When Sr2ZnPbS4 (P2/m) is calculated with PET-OMAD-S (machine-learned potential), the shear modulus (Hill average) is 25.14 GPa, the Young's modulus (Hill average) is 63.75 GPa, the Poisson's ratio (Hill average) is 0.268, the longitudinal speed of sound in a polycrystal is 3.985 km/s, the transverse speed of sound in a polycrystal is 2.244 km/s and the elastic Debye temperature is 257.8 K.
We ran PET-OMAD-S (machine-learned potential) on triclinic MgBeSi2AsP3 (P1) and found that its shear modulus (Hill average) is 41.58 GPa, its Young's modulus (Hill average) is 106.3 GPa, its highest zone-centre vibration of the computed cell is 531.5 cm⁻¹, its energy of mixing from MgBeSi2As4 and MgBeSi2P4 in the I-4 structure is 1.669 meV/atom, its Poisson's ratio (Hill average) is 0.279 and its longitudinal speed of sound in a polycrystal is 6.968 km/s.
When trigonal Co2In3 (P-3m1) is calculated with r2SCAN (remark: doubtful), the shear modulus (Hill average) is 54.79 GPa, the Young's modulus (Hill average) is 138.1 GPa, the elastic constant C11 is 162.2 GPa, the elastic constant C12 is 68.32 GPa, the elastic constant C13 is 46.79 GPa and the elastic constant C33 is 216.5 GPa.
When Zr3N (P6322) (on the lattice of Zr3O) is calculated with r2SCAN, the shear modulus (Hill average) is 67.89 GPa, the Young's modulus (Hill average) is 177.2 GPa, the elastic constant C11 is 240.8 GPa, the elastic constant C12 is 118.8 GPa, the elastic constant C13 is 94.71 GPa and the elastic constant C33 is 263.5 GPa.
When orthorhombic ordered Mg0.6Hg0.4S0.8Te0.2 (Imm2) is calculated with PET-OMat-S (machine-learned potential), the shear modulus (Hill average) is 16.12 GPa, the Young's modulus (Hill average) is 43.49 GPa, the Poisson's ratio (Hill average) is 0.349, the longitudinal speed of sound in a polycrystal is 3.892 km/s, the transverse speed of sound in a polycrystal is 1.875 km/s and the elastic Debye temperature is 210.7 K.
We ran SevenNet-0+D3(BJ) (machine-learned potential) on orthorhombic Sr5CaGeO8 (Immm) and found that its shear modulus (Hill average) is 54.50 GPa, its Young's modulus (Hill average) is 137.2 GPa, its highest zone-centre vibration of the computed cell is 487.0 cm⁻¹, its energy of mixing from Ca6GeO8 and Sr6GeO8 in the Fm-3m structure is 12.17 meV/atom, its Poisson's ratio (Hill average) is 0.259 and its longitudinal speed of sound in a polycrystal is 6.016 km/s.
When orthorhombic ordered Al0.75Ga0.25P0.25Sb0.75 (Amm2) is calculated with PBEsol, the shear modulus (Hill average) is 31.08 GPa, the Young's modulus (Hill average) is 78.96 GPa, the highest zone-centre vibration of the computed cell is 374.8 cm⁻¹, the Poisson's ratio (Hill average) is 0.271, the Vickers hardness (empirical estimate) is 4.692 GPa and the longitudinal speed of sound in a polycrystal is 4.824 km/s.
We ran PET-MAD-S 1.6+D3(BJ) (machine-learned potential) on monoclinic Cd5ZnSe4Te2 (Cm) and found that its shear modulus (Hill average) is 15.20 GPa, its Young's modulus (Hill average) is 41.21 GPa, its Poisson's ratio (Hill average) is 0.355, its longitudinal speed of sound in a polycrystal is 3.455 km/s, its transverse speed of sound in a polycrystal is 1.638 km/s and its elastic Debye temperature is 178.0 K.
We ran SevenNet-0+D3(BJ) (machine-learned potential) on rhombohedral AlGaSnI6 (R3) and found that its shear modulus (Hill average) is 4.86 GPa, its Young's modulus (Hill average) is 12.97 GPa, its elastic constant C11 is 24.79 GPa, its elastic constant C12 is 9.62 GPa, its elastic constant C13 is 8.37 GPa and its elastic constant C33 is 16.72 GPa.
When rhombohedral Mg4Zn3O7 (R-3m) is calculated with rigid-ion Morse (force field), the shear modulus (Hill average) is 105.8 GPa, the Young's modulus (Hill average) is 264.7 GPa, the elastic constant C11 is 321.6 GPa, the elastic constant C12 is 108.1 GPa, the elastic constant C13 is 102.1 GPa and the elastic constant C33 is 327.8 GPa.
When triclinic Rb3Cr3Se2S4 (P1) is calculated with MACE-MPA-0 (machine-learned potential), the shear modulus (Hill average) is 27.83 GPa, the Young's modulus (Hill average) is 70.67 GPa, the highest zone-centre vibration of the computed cell is 294.0 cm⁻¹, the energy of mixing from RbCrSe2 and RbCrS2 in the R3m structure is 9.076 meV/atom, the Poisson's ratio (Hill average) is 0.270 and the longitudinal speed of sound in a polycrystal is 4.596 km/s.
When AgSn2Br5 (C2/c) is calculated with PBEsol, the shear modulus (Hill average) is 8.85 GPa, the Young's modulus (Hill average) is 23.81 GPa, the Poisson's ratio (Hill average) is 0.345, the longitudinal speed of sound in a polycrystal is 2.587 km/s and the transverse speed of sound in a polycrystal is 1.260 km/s.